We ran PET-OMat-S (machine-learned potential) on TaMo3 in Immm and found that its conventional cell volume (Z = 2) is 130.4 Å³. When As2Si3O9 in P6_3/m is calculated with MACE-MPA-0+D3(BJ) (machine-learned potential), the conventional cell volume is 387.0 Å³ and the number of atoms in the cell is 28. When Mo3Fe2 in P4/mmm is calculated with SevenNet-l3i5 (machine-learned potential), the conventional cell volume (Z = 2) is 137.6 Å³. We ran rVV10 on RuPtAgGa in F-43m and found that its conventional cell volume (Z = 4) is 252.2 Å³. When SmNiFeSn2 in I-4m2 is calculated with DFT-PBEsol, the conventional cell volume is 202.6 Å³ and the number of formula units Z is 2. We ran DFT-PBEsol on La2Ga2O2Se3S in Pmc21 and found that its conventional cell volume (Z = 2) is 386.9 Å³. When InS in P6_3/mmc is calculated with HSE06+D3, the conventional cell volume is 216.2 Å³ and the number of formula units Z is 4. When Mg2Cu in P6_222 is calculated with PET-MAD-S 1.6 (machine-learned potential), the conventional cell volume (18 atoms) is 319.3 Å³. When ZnW2O2S5 in C2 is calculated with r²SCAN+D4, the conventional cell volume is 486.0 Å³ and the number of atoms in the cell is 20. When BaTeS3 in Pnma is calculated with DFT-HSE06, the conventional cell volume (20 atoms) is 582.8 Å³. We ran GFN1-xTB (tight binding) on TiPt2SSe5 in P3m1 (remark: doubtful: it relaxed to a cell whose proportions differ from the given one's by over 8%) and found that its conventional cell volume (9 atoms) is 164.6 Å³. When alpha-Al is calculated with EAM (force field), the conventional cell volume is 66.43 Å³ and the number of atoms in the cell is 4.